Simulation summary

With r2SCAN+rVV10, we obtain for rock-salt ScAs (space group Fm-3m) a volume of the unit cell of 162.6 Å³ and a number of atoms in the cell of 8. With PET-MAD-S 1.6 (machine-learned potential), we obtain for Li2PdF3Cl (space group Amm2, no. 38) a conventional cell volume (Z = 2) of 194.1 Å³. Calculations on AuPS2 (space group Pm, no. 6) with r2SCAN+D3(BJ) yield a unit cell volume (4 atoms) of 87.19 Å³. With r²SCAN, we obtain for HgScAu2Si2 (space group P-6m2, no. 187) a conventional cell volume of 110.9 Å³ and a number of formula units Z of 1. Calculations on double perovskite Cs2CuBiCl6 (space group Fm-3m, no. 225) with MACE-MPA-0 (machine-learned potential) (remark: doubtful: it relaxed to a cell whose proportions differ from the given one's by over 8%) yield a cell volume V of 1298 Å³ and a number of formula units Z of 4. With HSE, we obtain for LaBiScAlO6 (space group R3, no. 146) a unit cell volume (hexagonal axes, 30 atoms) of 361.9 Å³. With TM, we obtain for ZrPt7 (space group Fm-3m, no. 225) a cell volume of 498.3 Å³ and a number of formula units Z of 4. Calculations on EuP6N12H4 (space group Fmm2, no. 42) with r²SCAN yield a unit cell volume (92 atoms) of 981.6 Å³. With r2SCAN+rVV10, we obtain for Rh5As2 (space group P63cm, no. 185) a volume of the unit cell (Z = 6) of 591.8 Å³. Calculations on HfSnO4 (space group R-3m, no. 166) with r²SCAN yield a cell volume (hexagonal axes, Z = 3) of 194.2 Å³. With GGA-PBEsol, we obtain for CaGa2S3Se (space group P1, no. 1) a conventional cell volume of 161.8 Å³ and a number of atoms in the cell of 7. Calculations on Cu3AgO2 (space group R-3m) with PET-OMAD-S (machine-learned potential) yield a unit cell volume (hexagonal axes, Z = 3) of 247.4 Å³. Calculations on Ni2CuIn (space group P4/mmm, no. 123) with GGA-PBEsol yield a cell volume V (4 atoms) of 51.03 Å³. With r²SCAN, we obtain for LaPdGe2 (space group Cmcm, no. 63) a unit cell volume (16 atoms) of 338.5 Å³. Calculations on InGaTe3 (space group P63/mmc, no. 194) with MACE-MPA-0 (machine-learned potential) yield a unit cell volume (Z = 2) of 327.2 Å³. With r2SCAN+rVV10, we obtain for PbGeS2 (space group P21, no. 4) a cell volume V (8 atoms) of 192.5 Å³.